First-principles data

## Ba2Mg2SnN4 (Ibam), temperature: 300, bands: hse06, carriers: electrons, doping: 19
phonons at Γ and the response to a field (r2SCAN) results
static permittivity, as AMSET was given it: 45.7
polar phonon's effective energy: 29 meV